Computed values

GGA-PBEsol run on Mg₄Au₈Al₃Si in Pm3̄m, no. 221 finished: unit cell volume = 263.8 Å³, number of atoms in the cell = 16
HSE run on MgPt2In in P4/mmm finished: unit cell volume (4 atoms) = 65.90 Å³
r²SCAN+U run on Eu₂Cr₂O₇ in C2/m, no. 12 finished: unit cell volume (22 atoms) = 333.5 Å³
r²SCAN run on FeCo₃Ge₄ in R3, no. 146 finished: unit cell volume (hexagonal axes) = 295.7 Å³, number of atoms in the cell = 24
PET-OMat-S (machine-learned potential) run on TiTaRe₂ in P4mm, no. 99 finished: unit cell volume = 63.75 Å³, number of atoms in the cell = 4, volume per atom = 15.94 Å³
r²SCAN run on Cs₂TaSbO₆ in Imma, no. 74 finished: unit cell volume = 636.8 Å³, number of atoms in the cell = 40
r²SCAN run on Al₆PSb₅ in Pmm2, no. 25 finished: unit cell volume (12 atoms) = 333.3 Å³, volume per atom = 27.78 Å³
optB86b-vdW run on Ti₃Ni₃GeSi₂ in P6̄2m, no. 189 finished: unit cell volume (Z = 1) = 120.1 Å³
rSCAN run on AuAg₃ in P6̄m2, no. 187 finished: unit cell volume (Z = 1) = 69.84 Å³, volume per atom = 17.46 Å³
GGA-PBEsol run on BaSc₄Ti₂₂Tc₂₄ in P4/mmm, no. 123 finished: unit cell volume (Z = 1) = 824.7 Å³
r²SCAN run on RhSb in Pnma finished: unit cell volume = 149.0 Å³, number of atoms in the cell = 8, volume per atom = 18.63 Å³
SevenNet-0 (machine-learned potential) run on dicalcium ruthenate (Ca₂RuO₄) in Cmce, no. 64 finished: unit cell volume (Z = 4) = 358.8 Å³